First-principles data

compound; space group; method; remark; result
NbSn2PtTe4Se4; P2/m; rev-vdW-DF2; -; cell volume V (12 atoms) 324.5 Å³
trigonal Rh2Al2Ge; P-3m1; PET-MAD-S 1.6 (machine-learned potential); -; "cell volume V 76.38 Å³; number of formula units Z 1"
cubic Li2Eu; Fd-3m; PET-OMat-S (machine-learned potential); -; "cell volume V 681.1 Å³; number of formula units Z 8"
AsO2; Pmna; vdW-DF-C09; doubtful: it relaxed to a cell whose proportions differ from the given one's by over 8%; "cell volume V (12 atoms) 166.5 Å³; volume per atom 13.88 Å³"
KLi3I4; Pmn21; r2SCAN; -; cell volume V (16 atoms) 614.9 Å³
tetragonal Pd4Cd5; I4/mmm; PBEsol; -; cell volume V (Z = 2) 306.4 Å³
hexagonal KHgSb; P6_3/mmc; PBE; -; "cell volume V 221.4 Å³; number of atoms in the cell 6"
Pt2Mg3; P63/mmc; PET-OMAD-S (machine-learned potential); -; cell volume V (10 atoms) 196.3 Å³
monoclinic La3Y5Bi4As2Te2; Cm; HSE06; -; cell volume V (Z = 2) 986.4 Å³
orthorhombic WMoC; Pna2_1; PBE; -; "cell volume V (Z = 4) 150.5 Å³; volume per atom 12.54 Å³"
cubic Ir2SnPb3; Pn-3m; PBEsol; -; cell volume V (12 atoms) 280.3 Å³
cubic radium telluride (RaTe); Fm-3m; r²SCAN+rVV10; -; cell volume V (8 atoms) 375.4 Å³